| Formula | Symmetry | Functional | CBM effective mass [m_0] |
|---|---|---|---|
| orthorhombic BrClIPu | Imm2 | r²SCAN+rVV10 | 6.20 |